L12 Ni3Pd (Pm-3m)
functional: DFT (PBEsol)
phonon-limited resistivity at 300 K along the best direction: 2.13 μΩ cm
mean spin polarisation of a current that phonons alone scatter: 75 %
size of the mean spin polarisation of a current that phonons alone scatter: 75 %
largest spin polarisation along any direction of a current that phonons alone scatter: 75 %

Ti2InC MAX phase, spin-orbit: if heavy
functional: r2SCAN meta-GGA
phonon-limited resistivity at 300 K along the best direction: 8.74 μΩ cm
ratio of the highest to the lowest resistivity by direction: 4.82
phonon-limited resistivity at 77 K by Ziman's formula in r2SCAN, with any correction for spin-orbit coupling: 1.05 μΩ cm
rise of the phonon-limited resistivity with temperature at 300 K in r2SCAN, with any correction for spin-orbit coupling: 0.430 % per K
Drude lifetime of the electrons at 300 K in r2SCAN, with any correction for spin-orbit coupling: 31.4 fs
plasma energy in r2SCAN, with any correction for spin-orbit coupling: 3.62 eV

Tb2PtCu (P21/m)
functional: r2SCAN meta-GGA
phonon-limited resistivity at 300 K along the best direction: 19.14 μΩ cm